Within r2SCAN, SrAu2Al2 [P4/nmm] is found to have a % change in a per 1% change in cell volume of 0.37 and a percent change in lattice parameter c per 1% change in volume of 0.26.